{"compound": "Au₂GaLa", "space_group": "P6₃/mmc", "method": "DFT-r2SCAN", "average volume per atom [Å³/atom]": 22.4}
{"compound": "S₂Yb", "space_group": "P1̄", "method": "DFT-r2SCAN", "log-log slope of magnetic moment versus volume": 0.36, "modulus of hydrostatic compression [GPa]": 63.7}
{"compound": "Sc4MgRh2", "space_group": "R-3m", "method": "DFT-r2SCAN", "L*": 69, "color coordinate a*": 6, "CIELAB yellow-blue coordinate b*": -3, "C* (CIELAB color)": 6}
{"compound": "O₇TiV₂", "space_group": "C2", "system": "(021) face", "method": "DFT-r2SCAN", "remark": "perhaps lowered by a distortion", "surface energy σ [J/m²]": 0.73}
{"compound": "SrNiO₃ (strontium nickelate)", "space_group": "P6₃mc", "system": "(101̄0) face, 18.5 Å thick film", "method": "DFT-HSE06", "avg. NN distance r_NN [Å]": 1.991, "slab thickness between the outermost nuclei [Å]": 16.89, "closest atom–atom distance [Å]": 1.839}
{"compound": "C₈H₁₂FeKN₈", "space_group": "C2/c", "method": "r2SCAN+rVV10", "mean Bader atomic volume of potassium [Å3]": 21.1, "mean Bader atomic volume of iron [Å3]": 7.8, "mean Bader atomic volume of carbon [Å3]": 10.5, "mean Bader atomic volume of nitrogen [Å3]": 19.6, "mean Bader atomic volume of hydrogen [Å3]": 4.6}
{"compound": "ScCuOS", "space_group": "R-3m", "method": "DFT-PBEsol", "lowest zone-center optical phonon frequency (negative if imaginary) [cm^-1]": 105.2}
{"compound": "LaMgPd₄Sn₂", "space_group": "R3̄m", "method": "DFT-r2SCAN", "shear elastic modulus [GPa]": 34.2, "elastic modulus [GPa]": 92.3, "negative ratio of transverse to axial strain": 0.35, "mass per unit volume [g/cm³]": 8.73, "modulus of hydrostatic compression [GPa]": 98.7, "universal anisotropy index A^U": 0.24}
{"compound": "Ag₃F₃MoO₃", "space_group": "R3", "method": "DFT-r2SCAN", "V_zz(Mo) [×10²¹ V/m²]": 8.94, "quadrupole asymmetry parameter for molybdenum": 0.00, "magnitude of C_Q(Mo) [MHz]": 4.75, "highest ν_NQR(Mo) [MHz]": 1.43, "V_zz(O) [×10²¹ V/m²]": 1.10, "quadrupole asymmetry parameter for oxygen": 0.80}
{"compound": "Ca2AuCuP2", "space_group": "P-6m2", "method": "DFT-r2SCAN", "formation energy from the elements [eV per atom]": -0.98}
{"compound": "Sc5CuGa4", "space_group": "P4/mmm", "method": "DFT-r2SCAN", "mean Bader charge on scandium atoms [e]": 1.40, "mean Bader charge on copper atoms [e]": -1.45, "mean Bader charge on gallium atoms [e]": -1.39}
{"compound": "E-type gadolinium pyrosilicate", "space_group": "Pnma", "method": "DFT-r2SCAN", "dν/dP of the highest-wavenumber mode [cm-1/GPa]": 4.9, "mode Grüneisen parameter of the highest-frequency phonon": 0.54, "minimum Grüneisen coefficient of vibrational modes with wavenumbers of at least 50 cm-1": -0.9, "bulk modulus (K) [GPa]": 115}
{"compound": "P63/mmc C(0001) on Ibam SiSe2(110)", "method": "r2SCAN+rVV10", "remark": "this method failed a lab check: work of separation", "ideal work of separation [J/m²]": 0.193}
{"compound": "In3AlSb3As", "space_group": "Cm", "method": "PET-OMat-S (machine-learned potential)", "Θ_D (elastic) [K]": 214.9}
{"compound": "AmCl₆Na₂", "space_group": "P4₂/mnm", "method": "r2SCAN+rVV10", "V_zz(Na) [×10²¹ V/m²]": 0.138, "quadrupole asymmetry parameter for sodium": 0.37, "magnitude of C_Q(Na) [MHz]": 0.348, "highest ν_NQR(Na) [MHz]": 0.178}
{"compound": "BaBrClH", "space_group": "Pm", "method": "SevenNet-l3i5 (machine-learned potential)", "lowest zone-center optical phonon frequency (negative if imaginary) [cm^-1]": 37.44}
{"compound": "F₈In₂Mn₃", "space_group": "C2/m", "method": "r2SCAN+U+rVV10", "energy of exfoliation [meV/Å²]": 11.3, "exfoliation energy [meV atom⁻¹]": 31, "single-layer ionisation potential [eV]": 5.92, "single-layer electron affinity [eV]": 2.02, "monolayer thickness t (top to bottom atomic plane) [Å]": 5.07}
{"compound": "Ge₂HfTiV₂", "space_group": "Cmmm", "method": "DFT-PBEsol", "computed band-gap energy [eV]": 0.00}
{"compound": "HfS₆TiZr", "space_group": "P3m1", "system": "uniaxial strain ∥ [112̄0]: +1.5%", "method": "rVV10", "remark": "doubtful: the cells may differ in a second way, such as a distortion that only some of them made, so their differences needn't come from the stated change", "lowest zone-center optical phonon frequency (negative if imaginary) [cm^-1]": -42.19}
{"compound": "ScZr₂", "space_group": "Cmcm", "method": "DFT-r2SCAN", "imaginary part of the interband dielectric function at 0.5 eV": 59, "imaginary part of the interband dielectric function at 0.75 eV": 53, "imaginary part of the interband dielectric function at 1 eV": 35, "imaginary part of the interband dielectric function at 1.25 eV": 27, "imaginary part of the interband dielectric function at 1.5 eV": 26, "imaginary part of the interband dielectric function at 2 eV": 26}
{"compound": "Li2Sn(OH)6", "space_group": "P21/c", "method": "DFT-r2SCAN", "static dielectric constant": 5.6}
{"compound": "Ba₃NaO₆Sb", "space_group": "R3̄c", "method": "DFT-r2SCAN", "Na phonon band center [cm^-1]": 208, "Ba phonon band center [cm^-1]": 108, "Sb phonon band center [cm^-1]": 234, "O phonon band center [cm^-1]": 364}
{"compound": "Sr/ZnTe(001)", "method": "DFT-r2SCAN", "interfacial energy per unit area (γ_int) [J/m²]": -4.06}
{"compound": "CoMn₂S₄", "space_group": "C2/m", "system": "300 K", "method": "DFT-r2SCAN", "force from third-order IFCs as % of that from second-order IFCs at classical thermal displacements": 20, "100 × τ_4ph⁻¹/τ_total⁻¹ for heat-carrying modes": 10, "percent of lattice heat conduction due to interband phonon tunneling": 21}
{"compound": "La2Sn3Bi3", "space_group": "Pmmm", "system": "119Sn Mössbauer spectrum", "method": "r2SCAN+rVV10", "mean IS (vs. CaSnO₃ or SnO₂) [mm/s]": 2.57}
{"compound": "Ba2TeS", "space_group": "P4/mmm", "method": "r2SCAN+rVV10", "average volume per atom [Å³/atom]": 38.3}
{"compound": "Ir₂TiY", "space_group": "Fm3̄m", "method": "DFT-r2SCAN", "computed band-gap energy [eV]": 0.00}
{"compound": "BaGe₄Ir₄Sr", "space_group": "Cmmm", "method": "DFT-PBEsol", "lowest zone-center optical phonon frequency (negative if imaginary) [cm^-1]": 77.14}
{"compound": "Cu₂Ni₅Zn₅", "space_group": "C2/m", "method": "DFT-r2SCAN", "average volume per atom [Å³/atom]": 11.6}
{"compound": "Ag₆F₁₂Ti", "space_group": "R3̄", "method": "DFT-HSE06", "computed band-gap energy [eV]": 0.00}
{"compound": "Sr2Ag3Sn4Ge", "space_group": "P-4m2", "method": "DFT-r2SCAN", "imaginary part of the interband dielectric function at 3 eV": 13, "imaginary part of the interband dielectric function at 5 eV": 5.2}
{"compound": "Ba₂SSe", "space_group": "I4₁/amd", "method": "r2SCAN+rVV10", "V_zz(Ba) [×10²¹ V/m²]": 1.53, "quadrupole asymmetry parameter for barium": 0.60, "magnitude of C_Q(Ba) [MHz]": 8.74, "highest ν_NQR(Ba) [MHz]": 4.63, "V_zz(Se) [×10²¹ V/m²]": 0.97, "quadrupole asymmetry parameter for selenium": 0.00}